First-principles data

## a-SnO2, point defect Vac_Sn, mean value for the sites sampled
HSE06 results
remark: this method missed its lab check; a learned potential made the glass; often inside a band
vertical CTL (-3 → -4) vs. VBM: 3.49 eV
vertical charge transition level below the CBM, charge -3 to -4: -1.19 eV

## a-InGaZnO4, point defect Ir_Ga, mean value for the sites sampled
HSE06 results
remark: this method missed its lab check; a learned potential made the glass; often inside a band
vertical CTL (+1 → 0) vs. VBM: 3.11 eV
vertical charge transition level below the CBM, charge +1 to 0: -0.42 eV